First-principles data

Q: What does hybrid DFT (HSE06) give for sulfur at the nitrogen position complexed with a nitrogen interstitial in 2H-aluminium nitride (remark: the host may rearrange around S_N–N_i(+2))?
A: The pair binding energy for S_N¹⁺ + N_i¹⁺ → (S_N–N_i)²⁺ (isolated defects minus complex) is -1.29 eV.

Q: What does hybrid DFT (HSE06) give for fluorine at the oxygen position complexed with an oxygen interstitial in ferroelectric orthorhombic hafnium dioxide (remark: the host may rearrange around F_O–O_i(+1))?
A: The pair binding energy for F_O¹⁺ + O_i⁰ → (F_O–O_i)¹⁺ (isolated defects minus complex) is 0.15 eV.